Computed values

Q: What does r2SCAN+rVV10 give for amorphous Hf60Zr28Al12 oxide (remark: a learned potential made the glass)?
A: The minimum thermal conductivity κ_min at 300 K from the Cahill model is 0.98 W m⁻¹ K⁻¹, the Cahill-Pohl lower limit to the thermal conductivity at high T is 1.1 W m⁻¹ K⁻¹, the longitudinal acoustic velocity is 5.07 km/s and the shear wave velocity is 2.68 km/s.